tetragonal Cm2Au2In (space group P4/mbm) | r²SCAN | conventional cell volume: 246.3 Å³ | number of atoms in the cell: 10
InSbS3 (space group Cmc21) | PET-OMat-S+D3(BJ) (machine-learned potential) | conventional cell volume (20 atoms): 467.3 Å³ | volume per atom: 23.37 Å³
trigonal Ba3SSe2 (space group P-3m1) | HSE06 | conventional cell volume: 211.1 Å³ | number of atoms in the cell: 6
monoclinic Mo2CoNiPt3 (space group Cm) | r²SCAN | conventional cell volume: 196.4 Å³ | number of formula units Z: 2
cubic Ge3TaC (space group Pm-3m) | HSE06 | conventional cell volume (Z = 1): 75.45 Å³
β-ThCl4 | PBEsol | conventional cell volume: 535.0 Å³ | number of formula units Z: 4
monoclinic PbZnSeTe (space group P2/m) | r²SCAN | conventional cell volume: 211.3 Å³ | number of atoms in the cell: 8
cubic Laves phase SrIr2 | LDA | conventional cell volume: 435.7 Å³ | number of formula units Z: 8
CaVCrB6 (space group Imm2) | r²SCAN | conventional cell volume (Z = 2): 169.0 Å³ | volume per atom: 9.387 Å³
HfO2 (space group Pca21) | SCAN+rVV10 | conventional cell volume (12 atoms): 129.9 Å³
CuTiTeO5 (space group P21/c) | r²SCAN+rVV10 | conventional cell volume: 368.6 Å³ | number of formula units Z: 4
tetragonal MgHg2Te3 (space group I-4m2) | PET-MAD-S 1.6 (machine-learned potential) | conventional cell volume (12 atoms): 418.6 Å³